DFT results

We ran DFT-r2SCAN on AlVNi₂ (Fm3̄m) and found that its width of the transparency window above the lowest plasmon is 0.00 eV, its width of the energy window where the principal components of Re ε differ in sign is 0.00 eV, its C* is 7, its L* colour parameter is 79, its CIE a* is -5 and its yellowness (b*) is -6. When CuTmAsO (P4/nmm) is calculated with DFT-r2SCAN, the width of the transparency window above the lowest plasmon is 0.34 eV, the width of the energy window where the principal components of Re ε differ in sign is 0.56 eV, the C* is 11, the L* colour parameter is 46, the CIE a* is 3 and the yellowness (b*) is -11.